DFT results

| Crystal | Space group | Functional | Result |
|---|---|---|---|
| PtV2Te6 | C2/m | r2SCAN+rVV10 | EFG Vzz (V) -1.27 ×10²¹ V/m²; absolute value of the nuclear quadrupole coupling constant of vanadium 1.60 MHz; highest nuclear quadrupole resonance frequency of vanadium 0.343 MHz |
| CsCO2N5 | C2/c | DFT (r2SCAN) | EFG Vzz (Cs) -2.58 ×10²¹ V/m²; quadrupole asymmetry parameter for cesium 0.38; absolute value of the nuclear quadrupole coupling constant of cesium 0.214 MHz; highest nuclear quadrupole resonance frequency of cesium 0.045 MHz; EFG Vzz (C) 1.61 ×10²¹ V/m²; quadrupole asymmetry parameter for carbon 0.11 |
| triclinic V3GaZn2O11 | P-1 | DFT (r2SCAN) | EFG Vzz (Ga) -3.91 ×10²¹ V/m²; quadrupole asymmetry parameter for gallium 0.46; absolute value of the nuclear quadrupole coupling constant of gallium 16.2 MHz; highest nuclear quadrupole resonance frequency of gallium 8.37 MHz |
| monoclinic Pt5NiTi6 | C2/m | DFT (r2SCAN) | EFG Vzz (Ni) -1.96 ×10²¹ V/m²; quadrupole asymmetry parameter for nickel 0.08; absolute value of the nuclear quadrupole coupling constant of nickel 7.68 MHz; highest nuclear quadrupole resonance frequency of nickel 3.84 MHz |
| monoclinic Ti8CN3 | C2/m | DFT (r2SCAN) | EFG Vzz (C) 0.17 ×10²¹ V/m²; quadrupole asymmetry parameter for carbon 0.00 |
| tetragonal CrCoMg30O32 | P4/mmm | r2SCAN+U | EFG Vzz (Co) 4.02 ×10²¹ V/m²; quadrupole asymmetry parameter for cobalt 0.00; absolute value of the nuclear quadrupole coupling constant of cobalt 40.8 MHz; highest nuclear quadrupole resonance frequency of cobalt 8.75 MHz; EFG Vzz (Cr) -4.58 ×10²¹ V/m²; quadrupole asymmetry parameter for chromium 0.00 |
| hexagonal BeNaSb | P6_3/mmc | DFT (r2SCAN) | EFG Vzz (Na) -0.171 ×10²¹ V/m²; quadrupole asymmetry parameter for sodium 0.00; absolute value of the nuclear quadrupole coupling constant of sodium 0.430 MHz; highest nuclear quadrupole resonance frequency of sodium 0.215 MHz; EFG Vzz (Be) 0.87 ×10²¹ V/m²; quadrupole asymmetry parameter for beryllium 0.00 |
| tetragonal SnInLiSe4 | I-4 | r2SCAN+rVV10 | EFG Vzz (Li) 0.02 ×10²¹ V/m²; quadrupole asymmetry parameter for lithium 0.00; absolute value of the nuclear quadrupole coupling constant of lithium 0.019 MHz; highest nuclear quadrupole resonance frequency of lithium 0.010 MHz; EFG Vzz (In) 0.165 ×10²¹ V/m²; quadrupole asymmetry parameter for indium 0.00 |
| tetragonal ScCu2GdO2Se2 | P4mm | DFT (r2SCAN) | EFG Vzz (Gd) 7.84 ×10²¹ V/m²; quadrupole asymmetry parameter for gadolinium 0.00; absolute value of the nuclear quadrupole coupling constant of gadolinium 241 MHz; highest nuclear quadrupole resonance frequency of gadolinium 120 MHz; EFG Vzz (Cu) 1.41 ×10²¹ V/m²; quadrupole asymmetry parameter for copper 0.19 |
| Sc5TiIn6 | Immm | DFT (r2SCAN) | EFG Vzz (Ti) -0.60 ×10²¹ V/m²; quadrupole asymmetry parameter for titanium 0.23; absolute value of the nuclear quadrupole coupling constant of titanium 3.58 MHz; highest nuclear quadrupole resonance frequency of titanium 0.764 MHz |
| monoclinic BeMg2Cl6 | C2/c | r2SCAN+rVV10 | EFG Vzz (Mg) 1.47 ×10²¹ V/m²; quadrupole asymmetry parameter for magnesium 0.47; absolute value of the nuclear quadrupole coupling constant of magnesium 7.09 MHz; highest nuclear quadrupole resonance frequency of magnesium 2.04 MHz; EFG Vzz (Be) -0.056 ×10²¹ V/m²; quadrupole asymmetry parameter for beryllium 0.37 |
| monoclinic VU2Na3Se6 | C2/m | DFT (r2SCAN) | EFG Vzz (V) -0.98 ×10²¹ V/m²; quadrupole asymmetry parameter for vanadium 0.85; absolute value of the nuclear quadrupole coupling constant of vanadium 1.24 MHz; highest nuclear quadrupole resonance frequency of vanadium 0.245 MHz |
| monoclinic Pt2Sc2Si | C2/c | DFT (r2SCAN) | EFG Vzz (Sc) -2.21 ×10²¹ V/m²; quadrupole asymmetry parameter for scandium 0.77; absolute value of the nuclear quadrupole coupling constant of scandium 11.8 MHz; highest nuclear quadrupole resonance frequency of scandium 2.36 MHz; EFG Vzz (Si) 1.70 ×10²¹ V/m²; quadrupole asymmetry parameter for silicon 0.20 |
| orthorhombic MnLiNaCl4 | Imma | r2SCAN+U | EFG Vzz (Na) 0.34 ×10²¹ V/m²; quadrupole asymmetry parameter for sodium 0.49; absolute value of the nuclear quadrupole coupling constant of sodium 0.855 MHz; highest nuclear quadrupole resonance frequency of sodium 0.445 MHz; EFG Vzz (Li) 0.028 ×10²¹ V/m²; quadrupole asymmetry parameter for lithium 0.18 |
| K2Y2HfSe6 | C2/m | r2SCAN+rVV10 | EFG Vzz (K) -1.46 ×10²¹ V/m²; quadrupole asymmetry parameter for potassium 0.17; absolute value of the nuclear quadrupole coupling constant of potassium 2.12 MHz; highest nuclear quadrupole resonance frequency of potassium 1.07 MHz; EFG Vzz (Y) 1.00 ×10²¹ V/m²; quadrupole asymmetry parameter for yttrium 0.27 |
| tetragonal In16Fe3Sc4 | P4/mmm | DFT (r2SCAN) | EFG Vzz (Sc) 0.89 ×10²¹ V/m²; quadrupole asymmetry parameter for scandium 0.68; absolute value of the nuclear quadrupole coupling constant of scandium 4.72 MHz; highest nuclear quadrupole resonance frequency of scandium 0.961 MHz |
| Y3IrS2 | I4/mmm | DFT (r2SCAN) | EFG Vzz (S) -1.19 ×10²¹ V/m²; quadrupole asymmetry parameter for sulfur 0.00; absolute value of the nuclear quadrupole coupling constant of sulfur 2.00 MHz; highest nuclear quadrupole resonance frequency of sulfur 0.998 MHz |
| hexagonal Zn6Ac2Si3 | P-62m | DFT (r2SCAN) | EFG Vzz (Ac) -5.14 ×10²¹ V/m²; quadrupole asymmetry parameter for actinium 0.00; EFG Vzz (Si) 1.82 ×10²¹ V/m²; quadrupole asymmetry parameter for silicon 0.04 |
| orthorhombic TiCoFrOF5 | Imma | r2SCAN+U | EFG Vzz (Ti) -11.5 ×10²¹ V/m²; quadrupole asymmetry parameter for titanium 0.00; absolute value of the nuclear quadrupole coupling constant of titanium 68.6 MHz; highest nuclear quadrupole resonance frequency of titanium 14.7 MHz; EFG Vzz (O) 0.138 ×10²¹ V/m²; quadrupole asymmetry parameter for oxygen 0.38 |
| cubic MnCo2Se4 | Fd-3m | DFT (r2SCAN) | EFG Vzz (Co) -1.71 ×10²¹ V/m²; quadrupole asymmetry parameter for cobalt 0.00; absolute value of the nuclear quadrupole coupling constant of cobalt 17.4 MHz; highest nuclear quadrupole resonance frequency of cobalt 3.72 MHz; EFG Vzz (Mn) 0.00 ×10²¹ V/m²; EFG Vzz (Se) -1.23 ×10²¹ V/m² |
| CaAgMoCl6 | P-31c | r2SCAN+U+rVV10 | EFG Vzz (Mo) -0.27 ×10²¹ V/m²; quadrupole asymmetry parameter for molybdenum 0.00; absolute value of the nuclear quadrupole coupling constant of molybdenum 0.142 MHz; highest nuclear quadrupole resonance frequency of molybdenum 0.042 MHz; EFG Vzz (Cl) 11.1 ×10²¹ V/m²; quadrupole asymmetry parameter for chlorine 0.68 |
| orthorhombic LiCsO | Cmce | r2SCAN+rVV10 | EFG Vzz (Cs) -1.60 ×10²¹ V/m²; quadrupole asymmetry parameter for cesium 0.72; absolute value of the nuclear quadrupole coupling constant of cesium 0.133 MHz; highest nuclear quadrupole resonance frequency of cesium 0.027 MHz; EFG Vzz (Li) 0.56 ×10²¹ V/m²; quadrupole asymmetry parameter for lithium 0.20 |
| monoclinic NaSCN·2H2O | C2/c | r2SCAN+rVV10 | EFG Vzz (C) -3.52 ×10²¹ V/m²; quadrupole asymmetry parameter for carbon 0.01; EFG Vzz (N) -4.52 ×10²¹ V/m²; quadrupole asymmetry parameter for nitrogen 0.03; absolute value of the nuclear quadrupole coupling constant of nitrogen 2.23 MHz; highest nuclear quadrupole resonance frequency of nitrogen 1.69 MHz |
| rhombohedral Ag2Pd6BP | R-3 | DFT (r2SCAN) | EFG Vzz (P) 4.13 ×10²¹ V/m²; quadrupole asymmetry parameter for phosphorus 0.00 |